DFT results

Task: estimate the r2SCAN with HSE06 band edges result for As vacancy in TaRuAs (F-43m).
Answer: donor level (0/+) above Ev 0.74 eV, donor level (0/+) below Ec 0.59 eV, acceptor level (−/0) above Ev 0.85 eV, acceptor level (−/0) below Ec 0.48 eV, double acceptor level (2−/−) above Ev 1.04 eV and double acceptor level (2−/−) below Ec 0.28 eV

Q: What does DFT-r2SCAN give for MgNi11 (C2/m)?
A: The C44 is 84.3 GPa, the C55 is 82.5 GPa, the C66 is 109 GPa, the C15 is 37.8 GPa, the C25 is -36.5 GPa and the C35 is -1.9 GPa.

Task: estimate the DFT-r2SCAN result for Mg3 Mn1 S4 (P2/c).
Answer: Néel temperature 24 K, MFA critical temperature Tc 35 K, Curie–Weiss θ -55 K, bandwidth of the spin-wave dispersion 4.3 meV, spin-wave velocity vsw (maximum) 2.3 km s⁻¹ and lowest spin-wave speed c_min 1.4 km s⁻¹

Q: What does r2SCAN+rVV10 give for the Fe_Ta defect in L12 TaRh3 (1 in 8)?
A: The ΔE_sub is 2.35 eV.